Simulation summary

Q: What does r2SCAN give for CoRh [P4/mmm]?
A: The bulk elastic modulus is 224 GPa.

Q: What does r2SCAN give for InAuTi6 [Pm-3, No. 200]?
A: The enthalpy of formation is -0.28 eV atom⁻¹.